Sb2Te3(0001) (R-3m) with a SrS(100) (Fm-3m) overlayer by r²SCAN+rVV10 with HSE06 band edges → valence band offset of SrS with respect to Sb2Te3 -0.834 eV, conduction band offset of SrS with respect to Sb2Te3 2.37 eV
InGaZnO4(11-20) (R3m) with an InBO3(10-11) (R-3c) overlayer by r²SCAN+rVV10 with HSE06 band edges → valence band offset of InBO3 with respect to InGaZnO4 -0.26 eV, conduction band offset of InBO3 with respect to InGaZnO4 1.51 eV
MgTa2O6(100) (P42/mnm) with a BaS(100) (Fm-3m) overlayer by r²SCAN+rVV10 with HSE06 band edges → valence band offset of BaS with respect to MgTa2O6 1.27 eV, conduction band offset of BaS with respect to MgTa2O6 -0.107 eV
P-62m SrP(10-10) on Fm-3m CaS(100) by r²SCAN+rVV10 with HSE06 band edges → valence band offset of SrP with respect to CaS 2.05 eV, conduction band offset of SrP with respect to CaS -0.210 eV
PbTiO3(110) (Pm-3m) with a BP(110) (F-43m) overlayer by r²SCAN+rVV10 with HSE06 band edges → valence band offset of BP with respect to PbTiO3 1.90 eV, conduction band offset of BP with respect to PbTiO3 1.14 eV
ZnWO4(010) (P2/c) with a RbBr(100) (Fm-3m) overlayer by r²SCAN+rVV10 with HSE06 band edges → valence band offset of RbBr with respect to ZnWO4 0.415 eV, conduction band offset of RbBr with respect to ZnWO4 1.43 eV
La2Si2O7(011) (P21/c) with a MgS(100) (Fm-3m) overlayer by r²SCAN+rVV10 with HSE06 band edges → valence band offset of MgS with respect to La2Si2O7 2.32 eV, conduction band offset of MgS with respect to La2Si2O7 -0.789 eV
P63mc CdS(11-20) on I-42m Cu2ZnSiTe4(110) by r²SCAN+rVV10 with HSE06 band edges → valence band offset of CdS with respect to Cu2ZnSiTe4 -1.26 eV, conduction band offset of CdS with respect to Cu2ZnSiTe4 0.06 eV
HgCdTe2(001) (P-4m2) [zincblende (100)] with a MgO(100) (Fm-3m) overlayer by r²SCAN+rVV10 with HSE06 band edges → valence band offset of MgO with respect to HgCdTe2 -1.23 eV, conduction band offset of MgO with respect to HgCdTe2 5.03 eV
P42/mnm CoF2(100) on F-43m GaAs(110) by r²SCAN+rVV10 with HSE06 band edges → valence band offset of CoF2 with respect to GaAs -2.74 eV, conduction band offset of CoF2 with respect to GaAs 0.92 eV
SrTiN2(001) (P4/nmm) with an Y2MoO6(100) (C2/c) overlayer by r²SCAN+rVV10 with HSE06 band edges → valence band offset of Y2MoO6 with respect to SrTiN2 -2.46 eV, conduction band offset of Y2MoO6 with respect to SrTiN2 -1.05 eV
R-3c Al6Ge5(11-20) on R-3m YOF(0001) by r²SCAN+rVV10 with HSE06 band edges → valence band offset of Al6Ge5 with respect to YOF 4.48 eV, conduction band offset of Al6Ge5 with respect to YOF -1.37 eV
NdOBr(001) (P4/nmm) with an In4Se3(100) (Pnnm) overlayer, lattice match 2 by r²SCAN+rVV10 with HSE06 band edges (remark: 4f levels left out) → valence band offset of In4Se3 with respect to NdOBr 2.41 eV, conduction band offset of In4Se3 with respect to NdOBr -2.47 eV
Pnma Sb2S3(100) on Cmce BaB2Se6(001) by r²SCAN+rVV10 with HSE06 band edges → valence band offset of Sb2S3 with respect to BaB2Se6 0.255 eV, conduction band offset of Sb2S3 with respect to BaB2Se6 -0.551 eV
Fm-3m MgO(100) on F-43m InAs(110) by r²SCAN+rVV10 with HSE06 band edges → valence band offset of MgO with respect to InAs -1.42 eV, conduction band offset of MgO with respect to InAs 4.98 eV
MgTi2O5(023) (Cmcm) with a Ta3N5(023) (Cmcm) overlayer by r²SCAN+rVV10 with HSE06 band edges → valence band offset of Ta3N5 with respect to MgTi2O5 1.98 eV, conduction band offset of Ta3N5 with respect to MgTi2O5 -0.231 eV